Compound  Space group  Theory  Result
trigonal Be2LiNaP2  P-3m1, no. 164  hybrid DFT (HSE06)  conventional cell volume 92.39 Å³; number of formula units Z 1; volume per atom 15.40 Å³
orthorhombic ScCuSrS3  Cmcm, no. 63  hybrid DFT (HSE06)  conventional cell volume (24 atoms) 482.2 Å³; volume per atom 20.09 Å³
monoclinic HgCa2O2Br2  C2/m, no. 12  DFT (r2SCAN)  conventional cell volume 296.7 Å³; number of atoms in the cell 14
orthorhombic PdPt3Co2Si3  Amm2, no. 38  PET-OMat-S (machine-learned potential)  conventional cell volume 248.9 Å³; number of atoms in the cell 18; volume per atom 13.83 Å³
hexagonal CuSc2GeN4  P-6m2, no. 187  PET-OMAD-S (machine-learned potential)  conventional cell volume 96.10 Å³; number of atoms in the cell 8
orthorhombic Fe2OCl4  Cmc21, no. 36  r2SCAN+U+rVV10  conventional cell volume (28 atoms) 609.8 Å³
Zr3Tl  Pm-3n  SevenNet-0 (machine-learned potential)  conventional cell volume (8 atoms) 184.3 Å³
tetragonal TcCaSr2O6  I4/m, no. 87  DFT (PBEsol)  conventional cell volume 267.2 Å³; number of atoms in the cell 20; volume per atom 13.36 Å³